{"compound": "NiGeTe", "space_group": "P2_1/c, monoclinic", "method": "r2SCAN meta-GGA", "V/N [Å3/atom]": 19.1}
{"compound": "NaGe2N3", "space_group": "Cmc2_1, orthorhombic", "method": "r2SCAN meta-GGA", "average Bader volume per Na atom [Å3]": 8.2, "average Bader volume per Ge atom [Å3]": 8.8, "average Bader volume per N atom [Å3]": 15.7}
{"compound": "CuIrTa", "space_group": "Imm2, orthorhombic", "method": "r2SCAN meta-GGA", "ratio of absorption cross-section to particle volume for a small sphere suspended in water at wavelengths of 400 to 700 nm [μm²/μm³]": 10, "ratio of absorption cross-section to particle volume for a small sphere suspended in water at wavelengths of 700 to 1350 nm [μm²/μm³]": 4.4}
{"compound": "GaZnAu4", "space_group": "Cmc2_1, orthorhombic", "method": "r2SCAN meta-GGA", "Fermi-level density of states g(E_F) in the presence of SOC [per eV per atom]": 0.25}
{"compound": "Co2CaTlBr8", "space_group": "P-1, triclinic", "method": "r²SCAN+U+rVV10 shifted to the HSE06 gap", "calculated offset of the absorption onset above the band gap [eV]": 0.01, "threshold energy for direct absorption of 10 per micrometer [eV]": 0.91, "absorption coefficient at 589 nm from direct transitions [per μm]": 9.2, "η_max of an ideal 0.5 μm thick solar cell (direct transitions only) [%]": 22.9}
{"compound": "Nb9O25P", "space_group": "C2, monoclinic", "method": "HSE06 hybrid DFT", "calculated band-gap energy [eV]": 3.71}
{"compound": "Ti2CSe", "space_group": "P6_3/mmc, hexagonal", "method": "r2SCAN meta-GGA", "ω_p [eV]": 2.71, "square root of the mean-square Fermi velocity [×10⁵ m/s]": 3.65, "λ × ρ_0 [×10⁻¹⁶ Ω m²]": 28.9, "minimum plasma frequency [eV]": 2.57, "highest plasma frequency ω_p in any direction [eV]": 2.77, "best-axis ρλ [×10⁻¹⁶ Ω m²]": 26.6}
{"compound": "Mn2GaBi3", "space_group": "P-4m2", "method": "MS1", "calculated band-gap energy [eV]": 0.00}
{"compound": "amorphous Te71As23Sb6", "method": "a learned potential", "mass density (ρ) [g/cm3]": 5.693, "number density n [atoms/nm³]": 29.778, "average coordination number": 2.667}
{"compound": "InBi", "space_group": "Immm", "method": "r²SCAN+rVV10", "Bi NQCC (absolute value) [MHz]": 300, "frequency of the uppermost Bi NQR line [MHz]": 47.0}
{"compound": "BiCoTi", "space_group": "F-43m, cubic", "system": "electrons", "method": "HSE06 + SOC", "S at carrier concentration 1e+18 cm⁻³ and T = 300 K [μV K⁻¹]": -639, "S at carrier concentration 1e+19 cm⁻³ and T = 300 K [μV K⁻¹]": -441, "S at carrier concentration 1e+20 cm⁻³ and T = 300 K [μV K⁻¹]": -246, "S at carrier concentration 1e+21 cm⁻³ and T = 300 K [μV K⁻¹]": -84}
{"compound": "Mo2WNbSi8", "space_group": "I4/mmm, tetragonal", "system": "neutral niobium-on-molybdenum antisite defect, 24-atom cell, chemical potentials of the pure elements", "method": "r²SCAN-L", "E_f [eV]": 0.12}
{"compound": "GaHf2C", "space_group": "R-3m, rhombohedral", "method": "r2SCAN meta-GGA", "bulk modulus K [GPa]": 147}
{"compound": "K2B2S7", "space_group": "C2/c, monoclinic", "system": "evaluated at temperature T = 600 K", "method": "r2SCAN meta-GGA", "lattice thermal conductivity [W m-1 K-1]": 0.72, "phonon thermal conductivity of the isotopically pure crystal [W m-1 K-1]": 0.72, "phonon thermal conductivity for a grain size of 100 nm [W m-1 K-1]": 0.67, "phononic thermal diffusivity [mm²/s]": 0.43, "heat capacity at constant volume (C_v) [MJ/(m³ K)]": 1.69, "heat-capacity-weighted anharmonic phonon linewidth as a percentage of frequency": 7.6}
{"compound": "Hf6VBi2", "space_group": "P-62m", "method": "r2SCAN meta-GGA", "EFG tensor eigenvalue V_zz for V [×10²¹ V/m²]": 4.21, "EFG asymmetry parameter η at the V site": 0.29, "V NQCC (absolute value) [MHz]": 5.30, "frequency of the uppermost V NQR line [MHz]": 1.13, "EFG tensor eigenvalue V_zz for Bi [×10²¹ V/m²]": 2.59, "EFG asymmetry parameter η at the Bi site": 0.20}
{"compound": "Ni5MnSb", "space_group": "P4/mmm, tetragonal", "system": "rhenium incorporated on the manganese sublattice, on 1 of 4 sublattice sites", "method": "GGA-PBEsol", "a-axis length [Å]": 3.532, "length of lattice vector c [Å]": 7.196, "average bond length at the dopant site (12 nearest neighbors) [Å]": 2.486, "relative variation of the volume per atom [%]": 1.155}